Mg4SeTe3 [P-4m2] | r²SCAN (remark: doubtful: two programs disagree under PBEsol) | volume of the unit cell: 254.0 Å³ | number of formula units Z: 1
Cu3AsSe2S2 [Cmm2] | r²SCAN | cell volume V (16 atoms): 314.9 Å³
Sr2Au3Ga4Sn [P-4m2] | r²SCAN | cell volume V: 220.2 Å³ | number of formula units Z: 1 | volume per atom: 22.02 Å³
CrPS4 [C2/m] | SCAN+rVV10 | volume of the conventional unit cell: 487.0 Å³ | number of atoms in the cell: 24
TaPtAl2 [Cmmm] | PET-OMat-S (machine-learned potential) | unit cell volume: 125.8 Å³ | number of atoms in the cell: 8
AuInAt4 [I-4] | PET-MAD-S 1.6 (machine-learned potential) | volume of the unit cell: 508.6 Å³ | number of atoms in the cell: 12 | volume per atom: 42.38 Å³
MnP-type PtSi | GGA-PBE | unit cell volume (Z = 4): 123.4 Å³
CrNbO4 [I4_1md] | PBE+U | volume of the conventional unit cell: 274.8 Å³ | number of atoms in the cell: 24 | volume per atom: 11.45 Å³
HfZrNb2O8 [Pm] | MACE-MPA-0 (machine-learned potential) | volume of the unit cell: 136.6 Å³ | number of formula units Z: 1
Ni2Ga3Sb2 [R-3m] | GGA-PBE | volume of the conventional unit cell (hexagonal axes, Z = 3): 430.7 Å³
laffittite (AgHgAsS3) | r²SCAN | volume of the conventional unit cell (Z = 4): 544.1 Å³ | volume per atom: 22.67 Å³
Cd2HgS3 [Cmc2_1] | r²SCAN | cell volume (24 atoms): 614.7 Å³
In2AlAs3 [Imm2] | r²SCAN | cell volume (12 atoms): 317.1 Å³ | volume per atom: 26.43 Å³
Cr2Tl [I4/mmm] | r²SCAN | cell volume (6 atoms): 89.39 Å³
Li11TiAs5 [Cm] | r²SCAN | unit cell volume (Z = 2): 568.8 Å³ | volume per atom: 16.73 Å³
Pt5Ni7 [Pmmm] | GGA-PBEsol | unit cell volume: 150.0 Å³ | number of formula units Z: 1